Calculated properties

Q: What does r2SCAN give for HfCo2Zn (P4/mmm, #123)?
A: The hafnium 5d occupation number per atom is 3.4, the barycentre of the filled part of the Hf 5d band referenced to the Fermi energy is -2.87 eV, the cobalt 3d occupation number per atom is 8.0, the barycentre of the filled part of the Co 3d band referenced to the Fermi energy is -2.04 eV, the zinc 3d occupation number per atom is 9.9 and the barycentre of the filled part of the Zn 3d band referenced to the Fermi energy is -7.29 eV.

Task: estimate the r2SCAN with spin–orbit coupling result for Mn3Pt12Sn (P4/mmm).
Answer: anisotropy energy E_ani 0.35 meV per magnetic atom, hardness parameter κ 1.40, theoretical limit of the magnetic energy product (BH)_max 89 kJ/m³ and spin-only magnetisation 0.67 T

Task: estimate the PBEsol result for Li2AcAlTe3S (Cm, #8).
Answer: ⟨ε_∞⟩ 8.176 and long-wavelength index of refraction (isotropic average) 2.859

Q: What does PBEsol give for Ca2SiGeO6 (Fm-3m) (1 + 1 superlattice)?
A: The θ_D from elastic constants is 845.7 K.

Task: estimate the r2SCAN+rVV10 with HSE06 band edges result for a F substitutional on Se (FSe) in Rb2AgAs3Se6 (P2_1/c, #14) (4e site at (0.09, 0.24, 0.05), most favorable growth conditions for the defect).
Answer: formation energy with the Fermi level at midgap 1.38 eV

Q: What does HSE06 give for ZnP (P-1, #2)?
A: The calculated band gap is 0.24 eV.

Q: What does vdW-DF-cx give for Hf8AsTe7Se32 (C2/m)?
A: The mass per unit volume is 6.65 g cm⁻³, the E_compound − E_competing phases is 53 meV per atom and the DOS at E_F is 0.19 per eV per atom.

Q: What does r2SCAN give for V5Ru6Ge (P2/m, #10)?
A: The net magnetization is 0.00 μB per atom.

Task: estimate the optPBE-vdW result for Hf3Te2Se (R32, #155).
Answer: minimum optical phonon frequency ω_min at the Γ point (imaginary modes negative) 85.36 cm⁻¹

Task: estimate the r2SCAN result for Ba2ErSbO6 (Fm-3m, #225).
Answer: highest phonon frequency ω_max 764 cm⁻¹, phonon band center 294 cm⁻¹, Debye temperature Θ_D based on the mean phonon frequency ⟨ω⟩ 565 K, max. phononic bandgap width 112 cm⁻¹, vibrational zero-point energy 54.8 meV per atom and specific heat at constant volume at 298 K 0.310 J g⁻¹ K⁻¹

Q: What does r2SCAN give for the (100) face of ZnCN2 (I-4m2, #119)?
A: The surface formation energy is 0.54 J m⁻².

Q: What does TASK give for MgGeN2 (P3m1, #156) (remark: doubtful)?
A: The directionally averaged hole effective mass (harmonic mean) is 1.011 m_0.